At the r²SCAN level, monoclinic V6C5 (C2/m) shows a mean Bader basin volume (V) of 8.7 Å³ and a mean Bader basin volume (C) of 10.8 Å³. At the r²SCAN level, tetragonal Hf₄CoP (#124) shows a nearest neighbours (Hf–Co) of 2.67 Å and a nearest neighbours (P–P) of 2.68 Å. At the AM05 level, BaSbSi (P-6m2) (on the lattice of BaGeSi) shows a density of states within about 0.2 eV of the Fermi level of 0.507 states/eV per atom. According to GGA-PBEsol, orthorhombic Ag₄Co (#72) has a volume of 15.8 Å³/atom. According to r²SCAN, monoclinic La₄Cu₃MoO₁₂ (#11) has a shear modulus of 44.6 GPa, a Young's modulus of 119 GPa, a Poisson ratio of 0.33, a density of 5.75 g/cm³, a hydrostatic bulk modulus of 115 GPa and a universal anisotropy index of 0.13. At the r²SCAN level, monoclinic Ta₆Ru₅Rh (#12) (remark: metallic, and in good metals electrons carry most of the heat) shows a bulk over shear modulus of 2.76, a longitudinal sound speed of 5.15 km/s, a transverse sound speed of 2.55 km/s, a mean sound speed of 2.86 km/s, a Debye temperature of 339 K and a minimum lattice thermal conductivity of 0.91 W/(m K). According to r2SCAN+rVV10 with HSE06 band edges, a Cd interstitial (Cdᵢ) in orthorhombic ordered Hg₀.₅Cd₀.₅S (#33) (at the defect's most favorable μ limit) (remark: further charges may be stable) has a formation energy with Fermi level in mid gap of 0.88 eV. According to r²SCAN, monoclinic TlSrVO₅ (#15) has a magnetic moment of 0.00 μB/atom. At the r2SCAN+rVV10 level, orthorhombic AgPtSe₄ (#74) shows a mean interband ε2 from 800 to 2500 nm of 5.2. According to r²SCAN, monoclinic Rh₃Pt₇ (#12) has a states at the Fermi level per eV per atom of its element (Rh 4d) of 1.73 and a states at the Fermi level per eV per atom of its element (Pt 5d) of 1.10. At the r2SCAN+rVV10 level, ThBr3Cl (C2/m) shows a band centre from the valence band top (filled shells, Cl 3p) of -1.49 eV. According to TM, monoclinic Zr₂S₃ (#12) has a calculated band gap of 0.00 eV.